Simulation summary

With r2SCAN meta-GGA, we obtain for monoclinic SrMg<sub>3</sub>Ag<sub>2</sub> (C2/m, No. 12) an energy above hull of 41 meV/atom, a cohesive energy of 2.28 eV/atom, a states at Fermi level of 0.42 per eV per atom, an unenhanced Sommerfeld coefficient of 6.00 mJ/(mol K²) and a density of 4.18 g/cm³.

Calculations on orthorhombic Y<sub>2</sub>Co<sub>3</sub> (Immm, No. 71) with r2SCAN meta-GGA yield an energy above hull of 0.0 meV/atom, a cohesive energy of 4.61 eV/atom, a states at Fermi level of 0.53 per eV per atom, an unenhanced Sommerfeld coefficient of 6.20 mJ/(mol K²) and a density of 6.58 g/cm³.

Calculations on cubic Sc<sub>2</sub>Ir<sub>6</sub>P (Fm-3m, No. 225) with r2SCAN meta-GGA yield an energy above hull of 40 meV/atom, a cohesive energy of 6.77 eV/atom, a states at Fermi level of 0.42 per eV per atom, an unenhanced Sommerfeld coefficient of 8.82 mJ/(mol K²), a density of 15.19 g/cm³ and a formation energy with spin-orbit coupling of -0.713 eV/atom.

Calculations on cubic Li<sub>2</sub>MgIn (Fm-3m, No. 225) with r2SCAN meta-GGA yield an energy above hull of 23 meV/atom, a cohesive energy of 2.09 eV/atom, a states at Fermi level of 0.29 per eV per atom, an unenhanced Sommerfeld coefficient of 2.72 mJ/(mol K²) and a density of 3.42 g/cm³.

With r2SCAN meta-GGA, we obtain for monoclinic Mg<sub>2</sub>PdSn<sub>2</sub> (C2/m, No. 12) an energy above hull of 31 meV/atom, a cohesive energy of 3.19 eV/atom, a states at Fermi level of 0.27 per eV per atom, an unenhanced Sommerfeld coefficient of 3.15 mJ/(mol K²), a density of 5.94 g/cm³ and a formation energy with spin-orbit coupling of -0.376 eV/atom.

With r2SCAN meta-GGA, we obtain for tetragonal ScNi<sub>2</sub>Zn (I4/mmm, No. 139) an energy above hull of 49 meV/atom, a cohesive energy of 4.10 eV/atom, a states at Fermi level of 0.69 per eV per atom, an unenhanced Sommerfeld coefficient of 6.48 mJ/(mol K²) and a density of 7.07 g/cm³.

Calculations on monoclinic Y<sub>6</sub>SbAs<sub>3</sub>P<sub>2</sub> (C2/m, No. 12) with r2SCAN meta-GGA yield an energy above hull of 30 meV/atom, a cohesive energy of 5.29 eV/atom, a states at Fermi level of 0.09 per eV per atom, an unenhanced Sommerfeld coefficient of 2.5 mJ/(mol K²), a density of 5.22 g/cm³ and a formation energy with spin-orbit coupling of -1.736 eV/atom.

Calculations on tetragonal NiPd<sub>2</sub>Pt (P4/mmm, No. 123) with r2SCAN meta-GGA yield an energy above hull of 55 meV/atom, a cohesive energy of 4.65 eV/atom, a states at Fermi level of 1.32 per eV per atom, an unenhanced Sommerfeld coefficient of 12.40 mJ/(mol K²), a density of 13.76 g/cm³ and a formation energy with spin-orbit coupling of -0.018 eV/atom.

Calculations on monoclinic BaAgAl (P2<sub>1</sub>/c, No. 14) with r2SCAN meta-GGA yield an energy above hull of 41 meV/atom, a cohesive energy of 3.09 eV/atom, a states at Fermi level of 0.37 per eV per atom, an unenhanced Sommerfeld coefficient of 2.58 mJ/(mol K²) and a density of 5.16 g/cm³.

Calculations on tetragonal ordered Hf<sub>0.75</sub>Zr<sub>0.25</sub>Ir<sub>3</sub> (P4/mmm, No. 123) with r2SCAN meta-GGA yield an energy above hull of 0.0 meV/atom, a cohesive energy of 7.73 eV/atom, a states at Fermi level of 0.67 per eV per atom, an unenhanced Sommerfeld coefficient of 6.32 mJ/(mol K²), a density of 19.83 g/cm³ and a formation energy with spin-orbit coupling of -0.829 eV/atom.

With r2SCAN meta-GGA, we obtain for Sc3Mg3Pt2Au (P-62m) an energy above hull of 28 meV/atom, a cohesive energy of 4.38 eV/atom, a states at Fermi level of 0.84 per eV per atom, an unenhanced Sommerfeld coefficient of 17.91 mJ/(mol K²), a density of 7.62 g/cm³ and a formation energy with spin-orbit coupling of -0.834 eV/atom.

Calculations on Mg2NiCu (Fm-3m) with r2SCAN meta-GGA yield an energy above hull of 66 meV/atom, a cohesive energy of 3.06 eV/atom, a states at Fermi level of 0.41 per eV per atom, an unenhanced Sommerfeld coefficient of 3.84 mJ/(mol K²) and a density of 4.92 g/cm³.

Calculations on tetragonal Y<sub>5</sub>Ir<sub>3</sub> (P4/ncc, No. 130) with r2SCAN meta-GGA yield an energy above hull of 0.0 meV/atom, a cohesive energy of 6.08 eV/atom, a states at Fermi level of 0.64 per eV per atom, an unenhanced Sommerfeld coefficient of 12.00 mJ/(mol K²), a density of 8.97 g/cm³ and a formation energy with spin-orbit coupling of -0.814 eV/atom.

With r2SCAN meta-GGA, we obtain for orthorhombic Ni<sub>2</sub>Pd<sub>3</sub>Zn (Cmmm, No. 65) an energy above hull of 76 meV/atom, a cohesive energy of 4.02 eV/atom, a states at Fermi level of 0.53 per eV per atom, an unenhanced Sommerfeld coefficient of 7.50 mJ/(mol K²) and a density of 10.43 g/cm³.

With r2SCAN meta-GGA, we obtain for orthorhombic LaRh<sub>5</sub>Sn<sub>2</sub> (Immm, No. 71) an energy above hull of 137 meV/atom, a cohesive energy of 5.14 eV/atom, a states at Fermi level of 0.67 per eV per atom, an unenhanced Sommerfeld coefficient of 12.72 mJ/(mol K²), a density of 9.84 g/cm³ and a formation energy with spin-orbit coupling of -0.432 eV/atom.

Calculations on BaYSi2 (Cmcm) with r2SCAN meta-GGA yield an energy above hull of 42 meV/atom, a cohesive energy of 4.55 eV/atom, a states at Fermi level of 0.14 per eV per atom, an unenhanced Sommerfeld coefficient of 1.32 mJ/(mol K²) and a density of 4.32 g/cm³.

Calculations on monoclinic Cr<sub>5</sub>Se<sub>8</sub> (C2/m, No. 12) with r2SCAN meta-GGA yield an energy above hull of 14 meV/atom, a cohesive energy of 3.68 eV/atom, a states at Fermi level of 0.20 per eV per atom, an unenhanced Sommerfeld coefficient of 6.1 mJ/(mol K²) and a density of 4.96 g/cm³.

Calculations on orthorhombic Ta<sub>6</sub>Si<sub>5</sub> (Ibam, No. 72) with r2SCAN meta-GGA yield an energy above hull of 91 meV/atom, a cohesive energy of 6.98 eV/atom, a states at Fermi level of 0.44 per eV per atom, an unenhanced Sommerfeld coefficient of 11.6 mJ/(mol K²), a density of 11.97 g/cm³ and a formation energy with spin-orbit coupling of -0.525 eV/atom.

Calculations on LaPt2GeSb (P21/m) with r2SCAN meta-GGA yield an energy above hull of 0.0 meV/atom, a cohesive energy of 5.38 eV/atom, a states at Fermi level of 0.38 per eV per atom, an unenhanced Sommerfeld coefficient of 4.40 mJ/(mol K²), a density of 11.37 g/cm³ and a formation energy with spin-orbit coupling of -1.014 eV/atom.

Calculations on hexagonal Y<sub>3</sub>Pd<sub>2</sub>AgIn<sub>3</sub> (P-62m, No. 189) with r2SCAN meta-GGA yield an energy above hull of 0.0 meV/atom, a cohesive energy of 4.18 eV/atom, a states at Fermi level of 0.51 per eV per atom, an unenhanced Sommerfeld coefficient of 10.89 mJ/(mol K²) and a density of 7.76 g/cm³.

Calculations on monoclinic BaMgZn (P2<sub>1</sub>/c, No. 14) with r2SCAN meta-GGA yield an energy above hull of 43 meV/atom, a cohesive energy of 1.86 eV/atom, a states at Fermi level of 0.63 per eV per atom, an unenhanced Sommerfeld coefficient of 4.47 mJ/(mol K²) and a density of 4.00 g/cm³.

Calculations on monoclinic V<sub>5</sub>Mn (C2/m, No. 12) with r2SCAN meta-GGA yield an energy above hull of 15 meV/atom, a cohesive energy of 4.49 eV/atom, a states at Fermi level of 1.02 per eV per atom, an unenhanced Sommerfeld coefficient of 14.46 mJ/(mol K²) and a density of 6.71 g/cm³.

With r2SCAN meta-GGA, we obtain for cubic PdCu<sub>2</sub>Ag (Fm-3m, No. 225) an energy above hull of 64 meV/atom, a cohesive energy of 3.72 eV/atom, a states at Fermi level of 0.28 per eV per atom, an unenhanced Sommerfeld coefficient of 2.68 mJ/(mol K²) and a density of 10.32 g/cm³.

With r2SCAN meta-GGA, we obtain for tetragonal LuB<sub>4</sub> (P4/mbm, No. 127) an energy above hull of 0.0 meV/atom, a cohesive energy of 6.42 eV/atom, a states at Fermi level of 0.09 per eV per atom, an unenhanced Sommerfeld coefficient of 1.00 mJ/(mol K²) and a density of 7.43 g/cm³. Experimentally, it has a density of 7.52 g/cm³ (tetragonal).

Calculations on monoclinic YZrNbN<sub>3</sub> (P2<sub>1</sub>/m, No. 11) with r2SCAN meta-GGA yield an energy above hull of 42 meV/atom, a cohesive energy of 6.82 eV/atom, a states at Fermi level of 0.29 per eV per atom, an unenhanced Sommerfeld coefficient of 4.14 mJ/(mol K²) and a density of 7.02 g/cm³.

Calculations on rhombohedral Cu<sub>6</sub>Zn (R-3, No. 148) with r2SCAN meta-GGA yield an energy above hull of 42 meV/atom, a cohesive energy of 3.55 eV/atom, a states at Fermi level of 0.29 per eV per atom, an unenhanced Sommerfeld coefficient of 4.83 mJ/(mol K²) and a density of 9.02 g/cm³.

Calculations on SrIrIn3 (Imma) with r2SCAN meta-GGA yield an energy above hull of 139 meV/atom, a cohesive energy of 3.58 eV/atom, a states at Fermi level of 0.31 per eV per atom, an unenhanced Sommerfeld coefficient of 3.70 mJ/(mol K²), a density of 7.58 g/cm³ and a formation energy with spin-orbit coupling of -0.357 eV/atom.

With r2SCAN meta-GGA, we obtain for hexagonal Cu<sub>6</sub>AuIn (P-6m2, No. 187) an energy above hull of 51 meV/atom, a cohesive energy of 3.67 eV/atom, a states at Fermi level of 0.25 per eV per atom, an unenhanced Sommerfeld coefficient of 4.72 mJ/(mol K²), a density of 10.74 g/cm³ and a formation energy with spin-orbit coupling of -0.025 eV/atom.

With r2SCAN+rVV10, we obtain for monoclinic CrTeS<sub>4</sub> (P2/m, No. 10) an energy above hull of 48 meV/atom, a cohesive energy of 3.49 eV/atom, a states at Fermi level of 0.07 per eV per atom, an unenhanced Sommerfeld coefficient of 1.08 mJ/(mol K²), a density of 4.04 g/cm³ and a formation energy with spin-orbit coupling of -0.386 eV/atom.

With r2SCAN meta-GGA, we obtain for hexagonal TaRu<sub>3</sub> (P6<sub>3</sub>/mmc, No. 194) an energy above hull of 76 meV/atom, a cohesive energy of 6.90 eV/atom, a states at Fermi level of 1.21 per eV per atom, an unenhanced Sommerfeld coefficient of 11.44 mJ/(mol K²), a density of 13.84 g/cm³ and a formation energy with spin-orbit coupling of -0.197 eV/atom.

With r2SCAN meta-GGA, we obtain for tetragonal Hf<sub>2</sub>Ru<sub>3</sub>Al (P4/mmm, No. 123) an energy above hull of 10 meV/atom, a cohesive energy of 6.69 eV/atom, a states at Fermi level of 0.33 per eV per atom, an unenhanced Sommerfeld coefficient of 4.74 mJ/(mol K²), a density of 12.12 g/cm³ and a formation energy with spin-orbit coupling of -0.830 eV/atom.

Calculations on cubic Ba<sub>2</sub>AlNpS<sub>6</sub> (Fm-3m, No. 225) with r2SCAN meta-GGA yield an energy above hull of 126 meV/atom, a cohesive energy of 4.80 eV/atom, a states at Fermi level of 0.17 per eV per atom, an unenhanced Sommerfeld coefficient of 4.1 mJ/(mol K²), a density of 4.97 g/cm³ and a formation energy with spin-orbit coupling of -1.835 eV/atom.